C₂₆H₂₂N₄O₂ (P1̄, #2) was studied in r2SCAN+rVV10, where its energy above hull (E_hull) equals 203 meV/atom, its cohesive energy (E_coh) equals 5.19 eV per atom and its D_calc equals 1.41 g cm⁻³.
Sr₂WO₅ (C2/c, #15) was studied in r²SCAN, where its energy above hull (E_hull) equals 64 meV/atom, its cohesive energy (E_coh) equals 6.13 eV per atom, its D_calc equals 6.22 g cm⁻³ and its formation enthalpy with spin-orbit coupling equals -2.899 eV per atom.
NbVO₄ (C2, #5) was studied in r2SCAN+U, where its energy above hull (E_hull) equals 62 meV/atom and its D_calc equals 4.70 g cm⁻³.
Within r2SCAN+rVV10, Tl2CuPSe4 (I-4) is found to have an energy above hull (E_hull) of 42 meV/atom, a cohesive energy (E_coh) of 3.20 eV per atom, a D_calc of 6.53 g cm⁻³ and a formation enthalpy with spin-orbit coupling of -0.260 eV per atom.